| compound | symmetry | system | method | result |
|---|---|---|---|---|
| monoclinic La2Y3Si4 | P2_1/c | (010) slab, LaY-terminated, with Si beneath | r2SCAN | isotropic surface stress f (tensile positive) 1.0 N/m |
| monoclinic Sc3Te2S2 | C2/m | - | r2SCAN | mean atomic volume 24 Å^3/atom |
| orthorhombic Mg2Pb4S5Se | Pmm2 | - | r2SCAN | mean atomic volume 24 Å^3/atom |
| tetragonal Sr2MgPt4Sb3 | P-4m2 | - | r2SCAN | reflectance trough wavelength 410 nm; dip reflectance 36 % |
| orthorhombic La4NiPt3 | Pmm2 | - | r2SCAN | volume-normalized absorption cross section of a small nanosphere in water (400–700 nm) 17 μm²/μm³; volume-normalized absorption cross section of a small nanosphere in water (700–1350 nm) 8.1 μm²/μm³ |
| tetragonal MgGa2SiN4 | I-42m | at T = 300 K | r2SCAN | wavenumber below which vibrational modes carry 50% of the heat current 104 cm^-1; wavenumber below which vibrational modes carry 90% of the heat current 193 cm^-1 |
| tetragonal Ca2NiAl4Sn2 | I4/mmm | - | r2SCAN | incompressibility 64 GPa |
| beta-CuCNS | P6_3mc | +3.6% shear deformation between [0001] and [1-100] | r2SCAN | lowest zone-center optical phonon frequency (negative if imaginary) 26.75 cm^-1; average high-frequency dielectric constant 4.590; long-wavelength index of refraction (isotropic average) 2.142 |
| hexagonal TiCr2AlC2 (chromium titanium aluminum carbide) | P6_3/mmc | - | r2SCAN | logarithmic volume derivative of the magnetic moment 1.98; bulk modulus −V(∂P/∂V) 166 GPa |
| orthorhombic BaPdSc2Se4 | Cmcm | - | r2SCAN | mean energy of the filled selenium 4p states measured from the valence band edge -3.47 eV |
| trigonal LaGa2Ge2 | P-3m1 | - | r2SCAN | stiffness coefficient c11 99.4 GPa; stiffness coefficient c12 55.0 GPa; stiffness coefficient c13 45.7 GPa; stiffness coefficient c33 118 GPa; stiffness coefficient c44 48.3 GPa; stiffness coefficient c14 14.0 GPa |
| orthorhombic Cd2Hg3S3Se2 | Imm2 | under biaxial strain of -1.2% in the (001) plane | PET-OMat-S (machine-learned potential) | strain energy 1.095 meV per atom; average in-plane stress (tensile positive) -0.523 GPa |